First-principles data

formula	symmetry	method	total magnetic moment per atom [μB per atom]
Mg2GdPd	I4/mmm	HSE12s	0.0
TaVFe4	F-43m	DFT-r2SCAN	0.9